First-principles data

[DFT (PBE)] europium hexaboride (EuB6) (Pm-3m): unit cell volume = 71.75 Å³, number of formula units Z = 1
[r²SCAN+rVV10] strontium calcium phosphide (SrCa2P2) (P-3m1): cell volume = 141.5 Å³, number of atoms in the cell = 5, volume per atom = 28.31 Å³
[SCAN+rVV10] B3AlN3As (Pmm2): unit cell volume (8 atoms) = 79.44 Å³, volume per atom = 9.930 Å³
[DFT (LDA)] GaAlP2N4 (Pmm2): volume of the conventional unit cell = 85.89 Å³, number of atoms in the cell = 8, volume per atom = 10.74 Å³
[DFT (PBEsol)] PdPtTe2 (C2/m): conventional cell volume (8 atoms) = 169.8 Å³
[DFT (PBEsol)] Sc3AlN4 (P2/m): cell volume = 168.9 Å³, number of formula units Z = 2
[DFT (r2SCAN)] W4VC5 (P-6m2): volume of the conventional unit cell (Z = 1) = 102.0 Å³
[DFT (r2SCAN)] gadolinium bismuth fluoride (GdBiF6) (Amm2): cell volume V (Z = 2) = 208.2 Å³
[HSE12s] TiPt2Al intermetallic (Fm-3m): unit cell volume (16 atoms) = 241.1 Å³
[SOGGA11] ZnN4H8Cl2 (C2/m) (remark: doubtful: it relaxed to a cell whose proportions differ from the given one's by over 8%): unit cell volume = 405.2 Å³, number of formula units Z = 2
[DFT (LDA)] CuGe2P3 (Imm2): cell volume V = 226.7 Å³, number of formula units Z = 2, volume per atom = 18.89 Å³
[r²SCAN+rVV10] C18H12CuKN2O2 (P-1): unit-cell volume (72 atoms) = 729.4 Å³
[rev-vdW-DF2] CuRh2Al4 intermetallic (Cmmm): conventional cell volume = 205.1 Å³, number of formula units Z = 2
[DFT (r2SCAN)] CaAu4Cd2 (I4/mmm): conventional cell volume (14 atoms) = 284.2 Å³
[SevenNet-l3i5 (machine-learned potential)] tantalum dioxychloride (TaO2Cl) (P4/mmm): unit cell volume (Z = 1) = 75.94 Å³
[DFT (LDA)] tetragonal dichromium boride: unit cell volume (Z = 4) = 107.1 Å³